We ran r2SCAN+U on Ba3Fe3TaSi2O14 [P321] (at 600 K) and found that its frequency below which heat is carried (50%) is 44 cm-1 and its frequency below which heat is carried (90%) is 270 cm-1.
When hole transport in tetragonal AsCa4NSe [I4mm] is calculated with r2SCAN + SOC, the highest power factor over relaxation time (300 K) is 5.6 ×10¹⁰ W/(m K² s), the highest power factor over relaxation time (600 K) is 17 ×10¹⁰ W/(m K² s) and the highest power factor over relaxation time (900 K) is 31 ×10¹⁰ W/(m K² s).
We ran r2SCAN meta-GGA on La2Au3Zn4Sn [P-4m2] and found that its shear modulus is 19.3 GPa, its Young's modulus is 54.1 GPa, its Poisson ratio is 0.40, its density is 9.82 g/cm³, its hydrostatic bulk modulus is 89.3 GPa and its universal anisotropy index is 0.98.
When monoclinic Au2GdO16S4 [C2/m] is calculated with r2SCAN meta-GGA, the quadrupole coupling size (S) is 4.64 MHz and the highest NQR line (S) is 2.38 MHz.
When tetragonal Cd8RhU2 [P4/mmm] is calculated with MACE-MPA-0 (machine-learned potential), the volume is 23.9 Å³ per atom.
We ran GAM on Ca2CrN3 [P-1] and found that its calculated smallest direct gap is 0.926 eV.
We ran r2SCAN+U on CoTi2O2(PO4)2 [P21/c] and found that its rms displacement at 298 K (P, a) is 0.062 Å, its rms displacement at 298 K (P, b) is 0.062 Å, its rms displacement at 298 K (P, c) is 0.068 Å, its rms displacement at 298 K (O, a) is 0.091 Å, its rms displacement at 298 K (O, b) is 0.085 Å and its rms displacement at 298 K (O, c) is 0.091 Å.
When tetragonal ILaO4Y2 [P4/mmm] is calculated with r2SCAN+D3(BJ)-ATM, the mean electron effective mass is 0.83 electron masses.